With DFT-r2SCAN, we obtain for Pd$_{6}$FeSb (space group P4/mmm, No. 123) a unit cell volume of 122.5 Å³, a number of formula units Z of 1 and a volume per atom of 15.31 Å³.
Calculations on MnNb2TeS3 (space group Pc) with r2SCAN+rVV10 yield a unit cell volume of 273.0 Å³ and a number of atoms in the cell of 14.
With WC, we obtain for quartz-type GeO$_{2}$ a unit cell volume (9 atoms) of 119.2 Å³.
Calculations on Ga$_{2}$ZnAu (space group Cmcm, No. 63) with DFT-PBEsol yield a unit cell volume of 274.3 Å³, a number of atoms in the cell of 16 and a volume per atom of 17.15 Å³.
With r2SCAN+rVV10, we obtain for Gd$_{2}$NCl$_{2}$ (space group P$\bar{3}$m1, No. 164) a unit cell volume (5 atoms) of 105.6 Å³.
Calculations on Hf2Sn2S3Te5 (space group Pm) with PBE+D3(BJ) yield a unit cell volume (12 atoms) of 340.1 Å³.
With rev-vdW-DF2, we obtain for SiTe (space group Cmc2$_{1}$, No. 36) a unit cell volume (8 atoms) of 225.8 Å³.
With r2SCAN+rVV10, we obtain for Ba$_{6}$P$_{3}$O (space group Cmc2$_{1}$, No. 36) a unit cell volume of 1445 Å³ and a number of formula units Z of 4.
With DFT-r2SCAN, we obtain for Bi$_{2}$SnPt$_{3}$ (space group Cmcm, No. 63) a unit cell volume of 531.4 Å³ and a number of formula units Z of 4.
With r2SCAN+U, we obtain for Sr2FeCrO5 (space group Ima2) a unit cell volume of 479.9 Å³, a number of formula units Z of 4 and a volume per atom of 13.33 Å³.
With r2SCAN+rVV10, we obtain for CuPdPtHf (space group I$\bar{4}$m2, No. 119) a unit cell volume (8 atoms) of 121.4 Å³.
With SCAN, we obtain for GeSi$_{3}$ (space group P3m1, No. 156) a unit cell volume (4 atoms) of 82.64 Å³.
With DFT-r2SCAN, we obtain for Al$_{2}$Hf$_{3}$ (space group P4$_{2}$/mnm, No. 136) a unit cell volume of 391.4 Å³ and a number of formula units Z of 4.
Calculations on Zr3WMo2N6 (space group P3m1) with PET-MAD-S 1.6 (machine-learned potential) yield a unit cell volume of 134.7 Å³ and a number of formula units Z of 1.
With PET-OMat-S (machine-learned potential), we obtain for Co2CuIn (space group P4/mmm) (remark: doubtful: it relaxed to a cell whose proportions differ from the given one's by over 8%) a unit cell volume of 53.99 Å³, a number of atoms in the cell of 4 and a volume per atom of 13.50 Å³.
With DFT-r2SCAN, we obtain for HfS$_{2}$ (space group Fm$\bar{3}$m, No. 225) a unit cell volume (12 atoms) of 238.4 Å³ and a volume per atom of 19.87 Å³.